Simulation summary

| formula | system | method | m*$_{cond}$ ∥ a at T = 300 K [m₀] | conductivity effective mass m*$_{σ}$ along c (T = 300 K) [m₀] |
|---|---|---|---|---|
| ZnO | hole transport | PBEsol on HSE06 bands + SOC | 1.7 | 2.7 |